First-principles data

K3GaF6 in Fm-3m by the Bethe-Salpeter equation for an X-ray absorption spectrum (on r2SCAN's bands) -> BSE absorption cross-section at the first F K-edge peak 0.56 Mb